monoclinic ordered Mg0.5Cd0.5Te0.25Se0.75 (space group C2), Sb on the Se site; the study of a defect (r2SCAN+rVV10, along one configuration coordinate); full width at half maximum of the defect emission at 300 K: 0.34 eV; HR factor of the defect: 16.6